Calculated properties

When LiCrPO4 (Fdd2) is calculated with r2SCAN+U+rVV10, the magnetic moment is 0.00 μB/formula unit. When Au3CuMn5 (C2) is calculated with r2SCAN, the total spin moment per formula unit is 0.00 μB. We ran r2SCAN on Ga2Sc3Zn (P-3m1) and found that its total magnetic moment is 0.00 μB/formula unit. When HfNi12Zn3 (Im-3m) is calculated with PBEsol, the net magnetisation per formula unit is 3.27 μB. When O4TaTi (R-3m) is calculated with PBEsol (remark: another spin order may be lower), the total magnetic moment is 0.98 μB per formula unit. When AlB2Fe2 MAB phase is calculated with TASK, the total spin moment per formula unit is 3.13 μB. When FeLa2O6Ti (P21/c) is calculated with r2SCAN+rVV10 (remark: another spin order may be lower), the total spin moment is 4.0 μB per formula unit. When CaPdSi3 (I4mm) is calculated with r2SCAN, the net magnetic moment is 0.00 μB per formula unit. When LuNi (Pnma) is calculated with r2SCAN, the total magnetic moment per formula unit is 0.00 μB. When rubidium cyanate (Ima2) is calculated with r2SCAN, the net magnetic moment is 0.00 μB per formula unit. When Sr4LaMn5O13 (P2/m) is calculated with r2SCAN+U, the magnetic moment is 12.00 μB per formula unit. We ran revPBE on AgLuV (Fmm2) and found that its magnetic moment per formula unit is 0.00 μB. When Br6HfMn (R-3) is calculated with PBEsol+SOC (remark: another spin order may be lower), the magnetic moment is 5.00 μB per formula unit. When CoLa2Sb3 (Pnma) is calculated with r2SCAN+rVV10, the magnetic moment per formula unit is 0.00 μB. We ran PBEsol on LaN4Sm3 (Pm-3m) (remark: another spin order may be lower) and found that its net magnetic moment is 15.00 μB per formula unit. When LaPtSn (P-62m) is calculated with PBE, the magnetic moment is 0.00 μB/formula unit.